Crystal	Symmetry	Functional	Calculated Eg (G0W0, no excitonic correction) [eV]
monoclinic PdSe₂O₅	C2/c	G0W0 from r2SCAN, before the exciton	2.97